Calculated properties

Within BLYP, BaO in F4̄3m is found to have a volume of the unit cell of 220.8 Å³ and a number of formula units Z of 4.